Pd4CuAu3 (I4/mmm); r2SCAN; energy above the hull (EAH): 20 meV per atom; cohesive energy of the solid: 3.91 eV atom⁻¹; DOS(E_F): 0.49 per eV per atom; bare Sommerfeld coefficient: 9.20 mJ/(mol K²); crystallographic density D_x: 14.48 g/cm3; ΔE_f with SOC: -0.104 eV atom⁻¹